Computed values

Within r2SCAN+rVV10, In₃Te in P6₃/mmc is found to have a cell volume of 229.3 Å³ and a number of formula units Z of 2.